First-principles data

Q: What does r2SCAN give for BaMg2Cu (Cmcm)?
A: The L* value is 83, the CIE a* is -4, the b* value is -4 and the chroma (C*ab) is 6.

Task: estimate the r2SCAN result for ScHfN (P3m1).
Answer: L* value 70, CIE a* 0.00, b* value 7 and chroma (C*ab) 7

Task: estimate the r2SCAN result for Pt₃GaB (R32).
Answer: L* value 81, CIE a* -1, b* value 7 and chroma (C*ab) 7

Task: estimate the r2SCAN result for Y₃Ag₃SbS₈ (R3̄m).
Answer: L* value 57, CIE a* -1, b* value -3 and chroma (C*ab) 3

Task: estimate the r2SCAN result for ScTiNi4Ga2 (P-6m2).
Answer: L* value 78, CIE a* -2, b* value -1 and chroma (C*ab) 2

Q: What does r2SCAN give for CaAu₄Zn₂Sn (R3̄m)?
A: The L* value is 89, the CIE a* is -2, the b* value is -2 and the chroma (C*ab) is 3.

Task: estimate the r2SCAN result for Sc₂Pd₂Zn (Immm).
Answer: L* value 73, CIE a* 8, b* value 6 and chroma (C*ab) 10

Task: estimate the r2SCAN result for Sc₆Ge₂SiSe₃ (C2/m).
Answer: L* value 70, CIE a* 2, b* value 3 and chroma (C*ab) 4

Q: What does r2SCAN give for Hf2ZnGe4 (Cmcm)?
A: The L* value is 79, the CIE a* is 1, the b* value is 3 and the chroma (C*ab) is 3.

Q: What does r2SCAN give for PuRu3B2 (P6/mmm)?
A: The L* value is 77, the CIE a* is 1, the b* value is 8 and the chroma (C*ab) is 8.

Q: What does r2SCAN give for Pu₃GeC (P6₃/mmc)?
A: The L* value is 75, the CIE a* is -2, the b* value is 3 and the chroma (C*ab) is 4.

Q: What does r2SCAN give for Ca₃Rh₄Al₁₂ (P6₃/mmc)?
A: The L* value is 74, the CIE a* is -2, the b* value is -5 and the chroma (C*ab) is 5.

Task: estimate the r2SCAN result for Au (Im3̄m).
Answer: L* value 88, CIE a* 3, b* value 19 and chroma (C*ab) 19

Task: estimate the r2SCAN result for CoIrZnAl (F-43m).
Answer: L* value 83, CIE a* -1, b* value 10 and chroma (C*ab) 10

Q: What does r2SCAN give for Ca₂VIr₃ (P6₃/mmc)?
A: The L* value is 81, the CIE a* is 0.00, the b* value is 4 and the chroma (C*ab) is 4.

Task: estimate the r2SCAN result for Ca₂IrN₂ (I4/mmm).
Answer: L* value 71, CIE a* -3, b* value -3 and chroma (C*ab) 4